| compound | space group | theory | total magnetic moment per formula unit [μB] |
|---|---|---|---|
| hexagonal AuKTe | P63/mmc | HSEsol | 0.00 |